Computed values

Task: estimate the r2SCAN meta-GGA result for Zr3PdIn4 (space group P4/mmm).
Answer: average net Bader charge per Zr atom 0.88 e, average net Bader charge per Pd atom -0.66 e and average net Bader charge per In atom -0.49 e

Task: estimate the r2SCAN+rVV10 result for Sr2GeSe3 (space group C2/c).
Answer: electric field gradient V_zz at Sr -1.30 ×10²¹ V/m², asymmetry parameter η of the Sr EFG tensor 0.80, absolute value of the nuclear quadrupole coupling constant of strontium 9.61 MHz, highest Sr NQR frequency 1.52 MHz, electric field gradient V_zz at Ge -10.0 ×10²¹ V/m² and asymmetry parameter η of the Ge EFG tensor 0.04

Q: What does r2SCAN+rVV10 give for C26H34N8NiO6S2 (space group P-1)?
A: The carbon 2p occupation number per atom is 2.7, the normalized first moment of the occupied C 2p projected density of states about the VBM is -5.79 eV, the oxygen 2p occupation number per atom is 4.5, the normalized first moment of the occupied O 2p projected density of states about the VBM is -4.34 eV, the sulfur 3p occupation number per atom is 4.4 and the normalized first moment of the occupied S 3p projected density of states about the VBM is -2.15 eV.

Task: estimate the r2SCAN+rVV10 result for the 121Sb nuclear gamma resonance (NGR) spectrum of InGa2Sb3 (space group Cc).
Answer: average isomer shift relative to InSb 0.62 mm/s

Q: What does PET-OMat-S (machine-learned potential) give for MgCdC2N4 (space group R-3m) (constrained to the MgZnC2N4 lattice)?
A: The elastic stiffness constant C11 is 164.1 GPa, the elastic stiffness constant C12 is 86.02 GPa, the elastic stiffness constant C13 is 134.7 GPa, the elastic stiffness constant C33 is 399.9 GPa and the elastic stiffness constant C44 is -25.47 GPa.

Task: estimate the r2SCAN+D3(BJ) result for MgAu2O4 (space group I4_1/a).
Answer: calculated direct gap E_g,dir 1.853 eV

Q: What does r2SCAN meta-GGA give for the EuCuOSe(001) surface (space group P4/nmm) (a half layer of Cu termination above Se)?
A: The local moment on the europium atoms nearest the surface is 6.12 μ_B.

Task: estimate the DFT (PBEsol) result for Al4SbPBi2 (space group I-4).
Answer: lowest Γ-point phonon frequency excluding acoustic modes (imaginary reported as negative) 50.62 cm^-1

Task: estimate the r2SCAN meta-GGA result for Pb2TiO(SeO3)2ClF (space group P2_1).
Answer: Raman shift Δν̃ of the most intense peak 816 cm^-1, area percentage of the strongest Raman peak 11, scattering efficiency of the most intense Raman band 230 ×10⁻⁹ per cm per sr, total Raman scattering efficiency 2000 ×10⁻⁹ per cm per sr and mean optical dielectric constant 4.26

Task: estimate the DFT (PBEsol) result for BaSr2MgO (space group P4/mmm).
Answer: a 5.129 Å, lattice parameter c 5.760 Å, theoretical density 3.868 g/cm3 and mean nearest-neighbour (NN) spacing 2.840 Å

Q: What does HSE06 hybrid DFT give for Co2FeSnO6 (space group R3)?
A: The max abs(m) in Fe atomic spheres is 4.02 μ_B and the max abs(m) in Co atomic spheres is 2.56 μ_B.

Q: What does r2SCAN meta-GGA give for Ba3Pd4In4 (space group Immm)?
A: The heat of formation is -0.69 eV/atom.